Computed values

rock-salt manganese monosulfide
functional: r2SCAN0
conventional cell volume: 142.1 Å³
number of atoms in the cell: 8
volume per atom: 17.76 Å³